First-principles data

* YBC (C2/m): r²SCAN main component Vzz of the EFG tensor at C -2.99 ×10²¹ V/m², C quadrupolar asymmetry parameter ηQ 0.05
* Al2MnTi8 (Immm, No. 71): r²SCAN C44 48.4 GPa, C55 75.2 GPa, C66 57.4 GPa
* ordered Cs3TeSe0.5S0.5 (P3, No. 143), at the lattice parameters of Fr6Te2SeS: DD-PBE0 computed lowest direct bandgap 3.667 eV
* In2Ba4Se2S5 (P4/mbm, No. 127): r2SCAN+rVV10 average electron effective mass 0.42 m_e
* K2Cs2OIBr (I4mm, No. 107), at the lattice parameters of Cs2Rb2OIBr: evGW0@PBEsol computed lowest direct bandgap 3.070 eV
* Zr5CN4 (R-3m, No. 166): r²SCAN density ρ 7.09 g/cm³, formation energy ΔEcp relative to the most competing phases 16 meV per atom, cohesive energy per atom 7.29 eV atom⁻¹, total density of states (TDOS) at EF 0.29 per eV per atom
* InPd2Mg (P4/mmm, No. 123): r²SCAN unscreened Drude plasma energy 7.43 eV, energy of the lowest plasmon mode 11.82 eV, plasmonic quality factor −ε1/ε2 at 633 nm 2.0, total solar absorptance of an opaque surface 25 %, visible light transmittance of a 10 nm film 58 %, spectral extent of optical hyperbolicity 0.00 eV
* barium tetratitanate (BaTi4O9) (Pmmn, No. 59), Ba vacancy (VBa): r2SCAN with HSE06 band edges transition level ε(+3/+4) measured from the VBM 0.11 eV, transition level ε(+3/+4) measured down from the CBM 4.32 eV, transition level ε(+2/+3) measured from the VBM 0.79 eV, transition level ε(+2/+3) measured down from the CBM 3.64 eV, transition level ε(+1/+2) measured from the VBM 1.16 eV, transition level ε(+1/+2) measured down from the CBM 3.27 eV